First-principles data

ZnAlNO [Pca21]
functional: MACE-MPA-0 (machine-learned potential)
unit cell volume: 181.7 Å³
number of formula units Z: 4

MoPt3 [P6_3/mmc, no. 194]
functional: r2SCAN meta-GGA
unit cell volume: 122.3 Å³
number of atoms in the cell: 8